Computed values

r²SCAN with the gap of HSE06, with independent particles run on ordered Zr0.75Ti0.25SnO3 [No. 6] finished: largest principal refractive index at 633 nm = 2.44